DFT results

We ran DFT (r2SCAN) on inverse spinel Fe₂TiO₄ (Imma) and found that its net magnetic moment is 0.59 μB per formula unit. We ran DFT (r2SCAN) on Ba3CaAg2 (C2/m) and found that its magnetic moment is 0.64 μB/formula unit. When ErAl3Ge3 (R-3) is calculated with hybrid DFT (HSE06) (remark: 4f moments left out), the magnetic moment per formula unit is 0.00 μB. We ran DFT (PBEsol) on Ca2Rh3Co (R-3m) (remark: another spin order may be lower) and found that its M_tot per f.u. is 1.58 μB. When TaVW (P4/nmm) is calculated with DFT (r2SCAN), the M_tot per f.u. is 0.00 μB. When V7Mn5C4 (P4/mmm) is calculated with DFT (r2SCAN), the magnetic moment per formula unit is 7.89 μB. We ran DFT (r2SCAN) on NiGe₂ (Fm3̄m) and found that its total moment μ_tot is 0.00 μB per formula unit. When TiCo₂P₆ (P2₁/c) is calculated with DFT (PBEsol), the magnetic moment is 0.00 μB/formula unit. We ran HSEsol on Mg₉In₂O₁₂ (C2/m) and found that its M_tot per f.u. is 0.00 μB. We ran DFT (r2SCAN) on Ga2Al (P-3m1) and found that its magnetic moment is 0.00 μB/formula unit. When Ba8Bi4O17 (Cm) is calculated with hybrid DFT (HSE06), the magnetic moment per formula unit is 0.00 μB. We ran r2SCAN+rVV10 on ScAs₃S₆ (P2₁) and found that its net moment is 0.00 μB/formula unit.